## Sr6YRh(BO3)6 (R-3), N on O's site, site 18f at 0.04 0.16 0.39
r²SCAN with HSE06 band edges results
FWHM at 300 K of the luminescence from hole capture by a centre of charge -1: 0.69 eV

## HfNF (R3̄m)
r²SCAN+D3(BJ) results
static dielectric constant ε_0: 20.1

## Fm3̄m Cu (100) on top of I4/m Ba₂CaWO₆ (001)
r²SCAN+rVV10 with HSE06 band edges results
remark: this method failed a lab check: a barrier's change between two metals on one substrate
electron barrier height: 0.51 eV
hole barrier height: 3.73 eV

## M'-YTaO₄ (P2/c), substitutional nitrogen on the oxygen site, site 4g at 0.27 0.44 0.99
r²SCAN with HSE06 band edges results
remark: further charges may be stable
acceptor level (0/−) above E_v: 1.93 eV
acceptor level (0/−) below E_c: 3.74 eV

## BaIrCuGa (R3m)
r²SCAN results
unsigned quadrupole coupling constant (QCC) of Cu: 37.2 MHz
highest ν_NQR(Cu): 18.6 MHz
principal EFG component V_zz at the Ga site: 14.4 ×10²¹ V/m²
EFG asymmetry (Ga): 0.00
unsigned quadrupole coupling constant (QCC) of Ga: 59.6 MHz
highest ν_NQR(Ga): 29.8 MHz

## La₄MgAl₂ (R3̄m)
r²SCAN results
ρ: 4.85 g cm⁻³

## KSnAs (P6₃mc)
HSE results
electronic part of the relative permittivity (ε_el): 8.68
index of refraction: 2.95
double refraction: 0.687
below-bandgap Fresnel reflectance: 0.243
optical polarizability: 16.0 Å³ per formula unit

## Ga₄Al₂P₄S₃ (010) surface (Imm2)
r²SCAN results
surface energy σ: 0.77 J/m²

## Pt₄Mg₃In₅ (P4̄3m)
r²SCAN results
lowest zone-center optical phonon frequency (negative if imaginary): 78.06 1/cm

## SrSnOTe (Pnma)
HSE06 + SOC results
undoped electrical conductivity over relaxation time along the a axis at 900 K: 0.0012 ×10¹⁸ per Ω m s
b-axis electrical conductivity per relaxation time σ/τ of the undoped material at 900 K: 0.0022 ×10¹⁸ per Ω m s
ratio of c-axis electrical conductivity to relaxation time at 900 K without doping: 0.00028 ×10¹⁸ per Ω m s

## Nd₂CuGe₂O₈ (Cm)
r²SCAN results
bulk-to-shear modulus ratio: 2.48
longitudinal sound velocity v_L: 5.06 km s⁻¹
speed of sound (transverse waves): 2.59 km s⁻¹
average speed of sound: 2.90 km s⁻¹
Debye temperature: 369 K
theoretical minimum κ_L: 1.0 W/(m·K)

## Cs₂AuO₂ (I4/mmm)
HSE results
calculated band gap: 1.29 eV